{"compound": "Ru2O5", "space_group": "#12", "method": "DFT (r2SCAN)", "isochoric molar heat capacity at 50 K [J/(mol K)]": 13.3, "isochoric molar heat capacity at 100 K [J/(mol K)]": 42.7, "isochoric molar heat capacity at 200 K [J/(mol K)]": 95.9, "isochoric molar heat capacity at 298 K [J/(mol K)]": 126.7, "isochoric molar heat capacity at 600 K [J/(mol K)]": 159.6, "isochoric molar heat capacity at 1000 K [J/(mol K)]": 168.7}
{"compound": "Cr4AlB6", "space_group": "Cmmm", "method": "DFT (r2SCAN)", "isochoric molar heat capacity at 50 K [J/(mol K)]": 6, "isochoric molar heat capacity at 100 K [J/(mol K)]": 44, "isochoric molar heat capacity at 200 K [J/(mol K)]": 124, "isochoric molar heat capacity at 298 K [J/(mol K)]": 177, "isochoric molar heat capacity at 600 K [J/(mol K)]": 241, "isochoric molar heat capacity at 1000 K [J/(mol K)]": 261}
{"compound": "KLiMnO2", "space_group": "#12", "method": "r²SCAN+U", "isochoric molar heat capacity at 50 K [J/(mol K)]": 20.0, "isochoric molar heat capacity at 100 K [J/(mol K)]": 48.5, "isochoric molar heat capacity at 200 K [J/(mol K)]": 85.0, "isochoric molar heat capacity at 298 K [J/(mol K)]": 102.0, "isochoric molar heat capacity at 600 K [J/(mol K)]": 118.0, "isochoric molar heat capacity at 1000 K [J/(mol K)]": 122.5}
{"compound": "monoclinic FeAsO4", "space_group": "P21/c", "experimental value": "FeAsO4 (phase not stated): heat capacity = 117.05 J/(mol K) (298 K)", "method": "r²SCAN+U", "isochoric molar heat capacity at 50 K [J/(mol K)]": 16.2, "isochoric molar heat capacity at 100 K [J/(mol K)]": 45.6, "isochoric molar heat capacity at 200 K [J/(mol K)]": 85.8, "isochoric molar heat capacity at 298 K [J/(mol K)]": 108.0, "isochoric molar heat capacity at 600 K [J/(mol K)]": 135.0, "isochoric molar heat capacity at 1000 K [J/(mol K)]": 144.0}
{"compound": "inverse spinel CuFe2O4", "space_group": "Imma", "experimental value": "CuFe2O4 (phase not stated): heat capacity = 35.52 cal/(mol K) (298 K)", "method": "r²SCAN+U", "isochoric molar heat capacity at 50 K [J/(mol K)]": 14.7, "isochoric molar heat capacity at 100 K [J/(mol K)]": 51.1, "isochoric molar heat capacity at 200 K [J/(mol K)]": 107.1, "isochoric molar heat capacity at 298 K [J/(mol K)]": 135.8, "isochoric molar heat capacity at 600 K [J/(mol K)]": 163.1, "isochoric molar heat capacity at 1000 K [J/(mol K)]": 170.1}
{"compound": "BaCa2As2", "space_group": "P-3m1", "method": "r²SCAN+rVV10", "isochoric molar heat capacity at 50 K [J/(mol K)]": 48.0, "isochoric molar heat capacity at 100 K [J/(mol K)]": 90.0, "isochoric molar heat capacity at 200 K [J/(mol K)]": 114.0, "isochoric molar heat capacity at 298 K [J/(mol K)]": 119.5, "isochoric molar heat capacity at 600 K [J/(mol K)]": 123.5, "isochoric molar heat capacity at 1000 K [J/(mol K)]": 124.0}
{"compound": "Ca2NiTe4O10Cl2", "space_group": "#2", "method": "r²SCAN+U", "isochoric molar heat capacity at 50 K [J/(mol K)]": 91, "isochoric molar heat capacity at 100 K [J/(mol K)]": 200, "isochoric molar heat capacity at 200 K [J/(mol K)]": 321, "isochoric molar heat capacity at 298 K [J/(mol K)]": 382, "isochoric molar heat capacity at 600 K [J/(mol K)]": 445, "isochoric molar heat capacity at 1000 K [J/(mol K)]": 462}
{"compound": "ordered AgGaTe0.5Se1.5", "space_group": "#5", "method": "r²SCAN+rVV10", "isochoric molar heat capacity at 50 K [J/(mol K)]": 42.8, "isochoric molar heat capacity at 100 K [J/(mol K)]": 72.0, "isochoric molar heat capacity at 200 K [J/(mol K)]": 90.8, "isochoric molar heat capacity at 298 K [J/(mol K)]": 95.6, "isochoric molar heat capacity at 600 K [J/(mol K)]": 98.8, "isochoric molar heat capacity at 1000 K [J/(mol K)]": 99.2}
{"compound": "Sr2BiGaSe5", "space_group": "#36", "method": "r²SCAN+rVV10", "isochoric molar heat capacity at 50 K [J/(mol K)]": 99.0, "isochoric molar heat capacity at 100 K [J/(mol K)]": 171.0, "isochoric molar heat capacity at 200 K [J/(mol K)]": 207.9, "isochoric molar heat capacity at 298 K [J/(mol K)]": 216.9, "isochoric molar heat capacity at 600 K [J/(mol K)]": 222.3, "isochoric molar heat capacity at 1000 K [J/(mol K)]": 224.1}
{"compound": "phenacite-type Ge3N4", "method": "DFT (r2SCAN)", "isochoric molar heat capacity at 50 K [J/(mol K)]": 11.2, "isochoric molar heat capacity at 100 K [J/(mol K)]": 42.0, "isochoric molar heat capacity at 200 K [J/(mol K)]": 86.1, "isochoric molar heat capacity at 298 K [J/(mol K)]": 114.1, "isochoric molar heat capacity at 600 K [J/(mol K)]": 152.6, "isochoric molar heat capacity at 1000 K [J/(mol K)]": 165.9}
{"compound": "hexagonal elpasolite Cs2NaGaF6", "method": "DFT (r2SCAN)", "isochoric molar heat capacity at 50 K [J/(mol K)]": 68, "isochoric molar heat capacity at 100 K [J/(mol K)]": 131, "isochoric molar heat capacity at 200 K [J/(mol K)]": 197, "isochoric molar heat capacity at 298 K [J/(mol K)]": 221, "isochoric molar heat capacity at 600 K [J/(mol K)]": 242, "isochoric molar heat capacity at 1000 K [J/(mol K)]": 247}
{"compound": "BeZnSi2P4", "space_group": "#82", "method": "DFT (r2SCAN)", "isochoric molar heat capacity at 50 K [J/(mol K)]": 20.0, "isochoric molar heat capacity at 100 K [J/(mol K)]": 61.6, "isochoric molar heat capacity at 200 K [J/(mol K)]": 125.6, "isochoric molar heat capacity at 298 K [J/(mol K)]": 158.4, "isochoric molar heat capacity at 600 K [J/(mol K)]": 187.2, "isochoric molar heat capacity at 1000 K [J/(mol K)]": 195.2}
{"compound": "KScH2As2O8", "space_group": "#15", "method": "DFT (r2SCAN)", "isochoric molar heat capacity at 50 K [J/(mol K)]": 50, "isochoric molar heat capacity at 100 K [J/(mol K)]": 111, "isochoric molar heat capacity at 200 K [J/(mol K)]": 186, "isochoric molar heat capacity at 298 K [J/(mol K)]": 232, "isochoric molar heat capacity at 600 K [J/(mol K)]": 294, "isochoric molar heat capacity at 1000 K [J/(mol K)]": 321}
{"compound": "spessartine (Mn3Al2Si3O12)", "method": "r²SCAN+U", "isochoric molar heat capacity at 50 K [J/(mol K)]": 30, "isochoric molar heat capacity at 100 K [J/(mol K)]": 110, "isochoric molar heat capacity at 200 K [J/(mol K)]": 248, "isochoric molar heat capacity at 298 K [J/(mol K)]": 334, "isochoric molar heat capacity at 600 K [J/(mol K)]": 440, "isochoric molar heat capacity at 1000 K [J/(mol K)]": 476}
{"compound": "Ca3Rh(CN)3", "space_group": "P63/m", "method": "DFT (r2SCAN)", "isochoric molar heat capacity at 50 K [J/(mol K)]": 40, "isochoric molar heat capacity at 100 K [J/(mol K)]": 95, "isochoric molar heat capacity at 200 K [J/(mol K)]": 157, "isochoric molar heat capacity at 298 K [J/(mol K)]": 186, "isochoric molar heat capacity at 600 K [J/(mol K)]": 220, "isochoric molar heat capacity at 1000 K [J/(mol K)]": 235}
{"compound": "Zn4Se3S", "space_group": "P-43m", "method": "DFT (r2SCAN)", "isochoric molar heat capacity at 50 K [J/(mol K)]": 60.8, "isochoric molar heat capacity at 100 K [J/(mol K)]": 124.8, "isochoric molar heat capacity at 200 K [J/(mol K)]": 173.6, "isochoric molar heat capacity at 298 K [J/(mol K)]": 187.2, "isochoric molar heat capacity at 600 K [J/(mol K)]": 196.0, "isochoric molar heat capacity at 1000 K [J/(mol K)]": 198.4}
{"compound": "C2H6KN4O4P", "space_group": "Fdd2", "method": "r²SCAN+rVV10", "isochoric molar heat capacity at 50 K [J/(mol K)]": 45, "isochoric molar heat capacity at 100 K [J/(mol K)]": 95, "isochoric molar heat capacity at 200 K [J/(mol K)]": 158, "isochoric molar heat capacity at 298 K [J/(mol K)]": 207, "isochoric molar heat capacity at 600 K [J/(mol K)]": 306, "isochoric molar heat capacity at 1000 K [J/(mol K)]": 365}
{"compound": "BiAlTeO6", "space_group": "#163", "method": "DFT (r2SCAN)", "isochoric molar heat capacity at 50 K [J/(mol K)]": 27.0, "isochoric molar heat capacity at 100 K [J/(mol K)]": 62.1, "isochoric molar heat capacity at 200 K [J/(mol K)]": 123.3, "isochoric molar heat capacity at 298 K [J/(mol K)]": 162.9, "isochoric molar heat capacity at 600 K [J/(mol K)]": 205.2, "isochoric molar heat capacity at 1000 K [J/(mol K)]": 216.9}
{"compound": "ordered BaHf0.75Ti0.25O3", "space_group": "#38", "method": "DFT (r2SCAN)", "isochoric molar heat capacity at 50 K [J/(mol K)]": 23.0, "isochoric molar heat capacity at 100 K [J/(mol K)]": 53.5, "isochoric molar heat capacity at 200 K [J/(mol K)]": 87.5, "isochoric molar heat capacity at 298 K [J/(mol K)]": 103.0, "isochoric molar heat capacity at 600 K [J/(mol K)]": 118.0, "isochoric molar heat capacity at 1000 K [J/(mol K)]": 122.0}
{"compound": "Ti3Sn7O20", "space_group": "#65", "method": "DFT (r2SCAN)", "isochoric molar heat capacity at 50 K [J/(mol K)]": 60, "isochoric molar heat capacity at 100 K [J/(mol K)]": 198, "isochoric molar heat capacity at 200 K [J/(mol K)]": 426, "isochoric molar heat capacity at 298 K [J/(mol K)]": 555, "isochoric molar heat capacity at 600 K [J/(mol K)]": 687, "isochoric molar heat capacity at 1000 K [J/(mol K)]": 726}
{"compound": "ordered AgIn0.5Al0.5O2", "space_group": "#164", "method": "DFT (r2SCAN)", "isochoric molar heat capacity at 50 K [J/(mol K)]": 18.0, "isochoric molar heat capacity at 100 K [J/(mol K)]": 36.0, "isochoric molar heat capacity at 200 K [J/(mol K)]": 64.0, "isochoric molar heat capacity at 298 K [J/(mol K)]": 78.8, "isochoric molar heat capacity at 600 K [J/(mol K)]": 93.6, "isochoric molar heat capacity at 1000 K [J/(mol K)]": 97.6}
{"compound": "Ba5(BO3)3(CN)", "space_group": "#20", "method": "DFT (r2SCAN)", "isochoric molar heat capacity at 50 K [J/(mol K)]": 106, "isochoric molar heat capacity at 100 K [J/(mol K)]": 211, "isochoric molar heat capacity at 200 K [J/(mol K)]": 300, "isochoric molar heat capacity at 298 K [J/(mol K)]": 346, "isochoric molar heat capacity at 600 K [J/(mol K)]": 416, "isochoric molar heat capacity at 1000 K [J/(mol K)]": 448}
{"compound": "rhombohedral Cr2S3", "method": "DFT (r2SCAN)", "isochoric molar heat capacity at 50 K [J/(mol K)]": 13.5, "isochoric molar heat capacity at 100 K [J/(mol K)]": 49.5, "isochoric molar heat capacity at 200 K [J/(mol K)]": 93.5, "isochoric molar heat capacity at 298 K [J/(mol K)]": 109.0, "isochoric molar heat capacity at 600 K [J/(mol K)]": 120.5, "isochoric molar heat capacity at 1000 K [J/(mol K)]": 123.0}
{"compound": "MgMn2Te4", "space_group": "#227", "method": "r²SCAN+rVV10", "isochoric molar heat capacity at 50 K [J/(mol K)]": 77.7, "isochoric molar heat capacity at 100 K [J/(mol K)]": 128.8, "isochoric molar heat capacity at 200 K [J/(mol K)]": 159.6, "isochoric molar heat capacity at 298 K [J/(mol K)]": 167.3, "isochoric molar heat capacity at 600 K [J/(mol K)]": 172.9, "isochoric molar heat capacity at 1000 K [J/(mol K)]": 174.3}